At the r2SCAN+U level, tetragonal Ba₂MnO₄ [I4/mmm, tetragonal] shows a c_v at 298 K of 0.374 J/(g K). According to DFT-r2SCAN, Cu3Zn(OH)6Cl2 [R-3m] has a c_v at 298 K of 0.655 J/(g K). According to r2SCAN+U, orthorhombic CoSO₄ (cobalt sulfate) [Pnma, orthorhombic] has a c_v at 298 K of 0.626 J/(g K). According to r2SCAN+U, orthorhombic CdCo(AsO₄)(OH) [Pnma, orthorhombic] has a c_v at 298 K of 0.479 J/(g K). According to DFT-r2SCAN, monoclinic AgScS₂ [C2/m, monoclinic] has a c_v at 298 K of 0.422 J/(g K). At the DFT-r2SCAN level, rhombohedral BaMg₃(CO₃)₄ [R32, rhombohedral] shows a c_v at 298 K of 0.685 J/(g K). At the r2SCAN+rVV10 level, In4AsP3 [Amm2] shows a c_v at 298 K of 0.291 J/(g K). At the r2SCAN+rVV10 level, WMoSe4 [P-6m2] shows a c_v at 298 K of 0.231 J/(g K). At the r2SCAN+rVV10 level, monoclinic Sr₄PbI₄ [C2/m, monoclinic] shows a c_v at 298 K of 0.208 J/(g K). According to r2SCAN+U, PbCo2(HPO3)3 [Cm] has a c_v at 298 K of 0.489 J/(g K). According to DFT-r2SCAN, tetragonal ordered Sr₀.₅Ca₀.₅F₂ [P4/mmm, tetragonal] has a c_v at 298 K of 0.654 J/(g K). According to r2SCAN+rVV10, rhombohedral ordered Ba₀.₈Sr₀.₂Te [R-3m, rhombohedral] has a c_v at 298 K of 0.193 J/(g K).